| Formula | Symmetry | Method | Remark | Result |
|---|---|---|---|---|
| Ba4SrIn | P4/mmm | r2SCAN | metallic, and in good metals electrons carry most of the heat | bulk modulus divided by modulus of rigidity 1.52; v_l 2.46 km s⁻¹; transverse wave speed c_T 1.46 km s⁻¹; v_m 1.61 km s⁻¹; T_D 125 K; minimum phonon thermal conductivity 0.20 W/mK |
| Ba2GaSiP | P21/m | r²SCAN+rVV10 | - | conduction-band density-of-states effective mass 1.6 mₑ; 300 K effective density of conduction-band states N_C 4.9e+19 per cm³; spacing of the two lowest CBs 0.00 eV; valence-band hole effective mass 0.28 mₑ; valence band DOS mass 0.62 mₑ; effective density of states for holes at room temperature 1.2e+19 per cm³ |